formula; space group; theory; result
Ca2CrTc2O12; Pbcn; r2SCAN; "cell volume V 1372 Å³; number of atoms in the cell 68; volume per atom 20.18 Å³"
MgMn4Ge3; P4/nmm; r2SCAN; "unit cell volume 797.8 Å³; number of atoms in the cell 48"